First-principles data

With r2SCAN, we obtain for Co₂MoGa (space group No. 123) an energy above hull of 65 meV/atom, a cohesive energy of 4.54 eV/atom, a states at Fermi level of 0.33 per eV per atom, an unenhanced Sommerfeld coefficient of 3.12 mJ/(mol K²) and a density of 9.41 g/cm³. With r2SCAN, we obtain for Nb₃Fe₈Ga (space group No. 156) an energy above hull of 77 meV/atom, a cohesive energy of 4.99 eV/atom, a states at Fermi level of 0.76 per eV per atom, an unenhanced Sommerfeld coefficient of 21.6 mJ/(mol K²) and a density of 8.22 g/cm³. Calculations on Ti₂NbIr (space group No. 40) with r2SCAN yield an energy above hull of 0.0 meV/atom, a cohesive energy of 6.33 eV/atom, a states at Fermi level of 0.77 per eV per atom, an unenhanced Sommerfeld coefficient of 7.28 mJ/(mol K²), a density of 9.84 g/cm³ and a formation energy with spin-orbit coupling of -0.606 eV/atom. Calculations on LaNiRhSnAs (space group No. 129) with r2SCAN yield an energy above hull of 76 meV/atom, a cohesive energy of 4.89 eV/atom, a states at Fermi level of 0.74 per eV per atom, an unenhanced Sommerfeld coefficient of 8.70 mJ/(mol K²), a density of 8.43 g/cm³ and a formation energy with spin-orbit coupling of -0.854 eV/atom. With r2SCAN, we obtain for U2Pu3NbN6 (space group C2/m) an energy above hull of 0.0 meV/atom, a cohesive energy of 6.21 eV/atom, a states at Fermi level of 0.29 per eV per atom, an unenhanced Sommerfeld coefficient of 8.3 mJ/(mol K²), a density of 13.55 g/cm³ and a formation energy with spin-orbit coupling of -1.588 eV/atom. Calculations on Sc₈PSe₄S₃ (space group No. 166) with r2SCAN yield an energy above hull of 27 meV/atom, a cohesive energy of 5.36 eV/atom, a states at Fermi level of 0.48 per eV per atom, an unenhanced Sommerfeld coefficient of 18.1 mJ/(mol K²) and a density of 4.34 g/cm³. Calculations on Sc₃ZnIn₃ (space group No. 12) with r2SCAN yield an energy above hull of 111 meV/atom, a cohesive energy of 3.38 eV/atom, a states at Fermi level of 0.48 per eV per atom, an unenhanced Sommerfeld coefficient of 7.91 mJ/(mol K²) and a density of 5.76 g/cm³. Calculations on Li₃Au₃Zn₂ (space group No. 71) with r2SCAN yield an energy above hull of 2 meV/atom, a cohesive energy of 2.70 eV/atom, a states at Fermi level of 0.22 per eV per atom, an unenhanced Sommerfeld coefficient of 4.24 mJ/(mol K²), a density of 10.4 g/cm³ and a formation energy with spin-orbit coupling of -0.466 eV/atom. With r2SCAN+rVV10, we obtain for VBi (space group No. 51) an energy above hull of 84 meV/atom, a cohesive energy of 3.69 eV/atom, a states at Fermi level of 0.45 per eV per atom, an unenhanced Sommerfeld coefficient of 2.12 mJ/(mol K²), a density of 9.42 g/cm³ and a formation energy with spin-orbit coupling of 0.084 eV/atom. Calculations on Zr₅Ge₃P (space group No. 193) with r2SCAN yield an energy above hull of 0.0 meV/atom, a cohesive energy of 5.89 eV/atom, a states at Fermi level of 0.38 per eV per atom, an unenhanced Sommerfeld coefficient of 8.01 mJ/(mol K²) and a density of 6.93 g/cm³. Calculations on AsTe₂ (space group No. 164) with r2SCAN+rVV10 yield an energy above hull of 86 meV/atom, a cohesive energy of 2.61 eV/atom, a states at Fermi level of 0.58 per eV per atom, an unenhanced Sommerfeld coefficient of 4.08 mJ/(mol K²), a density of 6.63 g/cm³ and a formation energy with spin-orbit coupling of 0.077 eV/atom. With r2SCAN, we obtain for MgVPd4 (space group P4/mmm) an energy above hull of 70 meV/atom, a cohesive energy of 4.18 eV/atom, a states at Fermi level of 0.72 per eV per atom, an unenhanced Sommerfeld coefficient of 10.20 mJ/(mol K²) and a density of 9.28 g/cm³. Calculations on La₃NiPt₂Zn₃ (space group No. 189) with r2SCAN yield an energy above hull of 16 meV/atom, a cohesive energy of 4.35 eV/atom, a states at Fermi level of 0.71 per eV per atom, an unenhanced Sommerfeld coefficient of 15.12 mJ/(mol K²), a density of 9.24 g/cm³ and a formation energy with spin-orbit coupling of -0.754 eV/atom. Calculations on NbCoGa (space group P-62m) with r2SCAN yield an energy above hull of 56 meV/atom, a cohesive energy of 4.98 eV/atom, a states at Fermi level of 0.06 per eV per atom, an unenhanced Sommerfeld coefficient of 0.42 mJ/(mol K²) and a density of 8.69 g/cm³. With r2SCAN, we obtain for ordered ScPtIn₀.₅Al₁.₅ (space group No. 8) an energy above hull of 33 meV/atom, a cohesive energy of 5.05 eV/atom, a states at Fermi level of 0.37 per eV per atom, an unenhanced Sommerfeld coefficient of 3.48 mJ/(mol K²), a density of 7.77 g/cm³ and a formation energy with spin-orbit coupling of -0.967 eV/atom. With r2SCAN, we obtain for YHfRh (space group Imma) an energy above hull of 84 meV/atom, a cohesive energy of 5.90 eV/atom, a states at Fermi level of 0.79 per eV per atom, an unenhanced Sommerfeld coefficient of 5.58 mJ/(mol K²), a density of 9.67 g/cm³ and a formation energy with spin-orbit coupling of -0.593 eV/atom. Calculations on YZr4Zn5 (space group P4/mmm) with r2SCAN yield an energy above hull of 16 meV/atom, a cohesive energy of 3.74 eV/atom, a states at Fermi level of 0.43 per eV per atom, an unenhanced Sommerfeld coefficient of 10.1 mJ/(mol K²) and a density of 6.79 g/cm³. Calculations on CrFe₂Rh₂ (space group No. 15) with r2SCAN yield an energy above hull of 111 meV/atom, a cohesive energy of 4.82 eV/atom, a states at Fermi level of 0.65 per eV per atom, an unenhanced Sommerfeld coefficient of 7.65 mJ/(mol K²) and a density of 9.30 g/cm³. Calculations on La3Pt8Ge (space group R3m) with r2SCAN yield an energy above hull of 71 meV/atom, a cohesive energy of 6.09 eV/atom, a states at Fermi level of 0.46 per eV per atom, an unenhanced Sommerfeld coefficient of 13.0 mJ/(mol K²), a density of 14.23 g/cm³ and a formation energy with spin-orbit coupling of -0.968 eV/atom. Calculations on K₃Ce₃TiSe₈ (space group No. 166) with r2SCAN+rVV10 yield an energy above hull of 65 meV/atom, a cohesive energy of 4.64 eV/atom, a states at Fermi level of 0.44 per eV per atom, an unenhanced Sommerfeld coefficient of 15.6 mJ/(mol K²) and a density of 4.29 g/cm³. With r2SCAN, we obtain for ZrCoRu2B (space group P4/mmm) an energy above hull of 49 meV/atom, a cohesive energy of 6.30 eV/atom, a states at Fermi level of 0.42 per eV per atom, an unenhanced Sommerfeld coefficient of 4.90 mJ/(mol K²) and a density of 9.16 g/cm³. Calculations on Nb₁₀Mo (space group No. 12) with r2SCAN yield an energy above hull of 5 meV/atom, a cohesive energy of 6.38 eV/atom, a states at Fermi level of 1.22 per eV per atom, an unenhanced Sommerfeld coefficient of 31.8 mJ/(mol K²) and a density of 8.71 g/cm³. With r2SCAN, we obtain for Cu₂PdAlSe₄ (space group No. 121) an energy above hull of 109 meV/atom, a cohesive energy of 3.62 eV/atom, a states at Fermi level of 0.57 per eV per atom, an unenhanced Sommerfeld coefficient of 10.72 mJ/(mol K²) and a density of 5.55 g/cm³. Calculations on SrCd₂Ga₂ (space group No. 139) with r2SCAN yield an energy above hull of 0.0 meV/atom, a cohesive energy of 2.33 eV/atom, a states at Fermi level of 0.32 per eV per atom, an unenhanced Sommerfeld coefficient of 3.80 mJ/(mol K²) and a density of 6.41 g/cm³. With r2SCAN, we obtain for LaYSc₂Co (space group No. 123) an energy above hull of 106 meV/atom, a cohesive energy of 4.18 eV/atom, a states at Fermi level of 1.10 per eV per atom, an unenhanced Sommerfeld coefficient of 12.90 mJ/(mol K²) and a density of 4.71 g/cm³. With r2SCAN, we obtain for Mg₂RuGe (space group No. 194) an energy above hull of 46 meV/atom, a cohesive energy of 3.66 eV/atom, a states at Fermi level of 0.53 per eV per atom, an unenhanced Sommerfeld coefficient of 5.00 mJ/(mol K²) and a density of 5.29 g/cm³. Calculations on BaAg6Sn4 (space group P-6m2) with r2SCAN yield an energy above hull of 88 meV/atom, a cohesive energy of 3.05 eV/atom, a states at Fermi level of 0.42 per eV per atom, an unenhanced Sommerfeld coefficient of 11.0 mJ/(mol K²), a density of 8.20 g/cm³ and a formation energy with spin-orbit coupling of -0.112 eV/atom. With r2SCAN, we obtain for Sc₅TiRu₆ (space group No. 65) an energy above hull of 7 meV/atom, a cohesive energy of 5.82 eV/atom, a states at Fermi level of 0.71 per eV per atom, an unenhanced Sommerfeld coefficient of 20.2 mJ/(mol K²) and a density of 7.64 g/cm³. With r2SCAN, we obtain for Co₅Pt₄ (space group No. 139) an energy above hull of 61 meV/atom, a cohesive energy of 5.22 eV/atom, a states at Fermi level of 0.56 per eV per atom, an unenhanced Sommerfeld coefficient of 11.79 mJ/(mol K²), a density of 15.13 g/cm³ and a formation energy with spin-orbit coupling of -0.065 eV/atom. Calculations on Y2ZrGaN (space group P4/mmm) with r2SCAN yield an energy above hull of 109 meV/atom, a cohesive energy of 5.35 eV/atom, a states at Fermi level of 0.38 per eV per atom, an unenhanced Sommerfeld coefficient of 4.55 mJ/(mol K²) and a density of 5.87 g/cm³. Calculations on UFe₅Sn (space group No. 62) with r2SCAN yield an energy above hull of 55 meV/atom, a cohesive energy of 4.59 eV/atom, a states at Fermi level of 0.66 per eV per atom, an unenhanced Sommerfeld coefficient of 10.92 mJ/(mol K²), a density of 9.83 g/cm³ and a formation energy with spin-orbit coupling of -0.021 eV/atom. Calculations on Sr₅Zn₂Al (space group No. 140) with r2SCAN yield an energy above hull of 12 meV/atom, a cohesive energy of 2.09 eV/atom, a states at Fermi level of 0.59 per eV per atom, an unenhanced Sommerfeld coefficient of 11.12 mJ/(mol K²) and a density of 3.40 g/cm³.